Within r2SCAN, intermetallic Ca5Ag4Au [P4/mmm, No. 123] is found to have a N(EF) of 0.76 per eV per atom. Within r2SCAN, La2B5 (lanthanum boride) [C2/c, No. 15] is found to have a N(EF) of 0.27 per eV per atom.